MnCu3Al2 in P4/mmm | PBEsol (remark: not the ground state) | unit cell volume (Z = 1) 76.62 Å³
orthorhombic BN₂Sc in Aem2 | r2SCAN+rVV10 | unit cell volume (Z = 4) 155.8 Å³ | volume per atom 9.735 Å³
Fe4Co in I4/m | MEAM (force field) | unit cell volume 116.6 Å³ | number of atoms in the cell 10
TiMn6Ga2Ge4 in P6/mmm | r²SCAN | unit cell volume (13 atoms) 182.7 Å³
orthorhombic Fr₃RbCuAg₃ intermetallic in Fmmm | HSE06 | unit cell volume 2983 Å³ | number of formula units Z 8
rhombohedral TmNb₂Fe₉ intermetallic in R3̄m | r²SCAN | unit cell volume (hexagonal axes) 499.0 Å³ | number of formula units Z 3
BePbSn2Te4 in P2/m | PBEsol | unit cell volume 228.6 Å³ | number of atoms in the cell 8 | volume per atom 28.58 Å³
monoclinic rubidium iridium oxide Rb₄IrO₄ in C2/m | PBEsol | unit cell volume 379.6 Å³ | number of formula units Z 2 | volume per atom 21.09 Å³
CdIn4P4S in R3m | PET-OMat-S (machine-learned potential) | unit cell volume (hexagonal axes, Z = 3) 793.1 Å³ | volume per atom 26.44 Å³
alpha-quartz SiO2 in P3121 | CHGNet 0.3.0 (machine-learned potential) | unit cell volume (9 atoms) 124.4 Å³
trigonal titanium niobium nitride Ti₂NbN₃ in P3̄m1 | PBE | unit cell volume 59.91 Å³ | number of formula units Z 1
YHfPt2 in P4/mmm | r²SCAN | unit cell volume 79.09 Å³ | number of atoms in the cell 4 | volume per atom 19.77 Å³
Tl2BaTe2 in R-3m | r2SCAN+rVV10 | unit cell volume (hexagonal axes) 572.6 Å³ | number of atoms in the cell 15
orthorhombic ordered Hf₀.₂₅Ti₀.₇₅O₂ in C222 | r²SCAN | unit cell volume (24 atoms) 289.2 Å³
cubic lead metagermanate in Pm3̄m | PBEsol | unit cell volume (5 atoms) 56.68 Å³ | volume per atom 11.34 Å³
hexagonal Au₂Sn₃ intermetallic in P6₃/mmc | r2SCAN+rVV10 | unit cell volume (10 atoms) 239.3 Å³